Calculated properties

formula; space group; method; result
YAlN2; No. 123; PBE; "unit cell volume 48.99 Å³; number of atoms in the cell 4"
PtPdSi; No. 189; PBEsol; unit cell volume (9 atoms) 127.7 Å³
Ba3P14; Pm; r²SCAN+rVV10; "unit cell volume 452.2 Å³; number of atoms in the cell 17"
ordered Ge0.5Si0.5S2; No. 115; PBE+D3(BJ); "unit cell volume 127.6 Å³; number of atoms in the cell 6"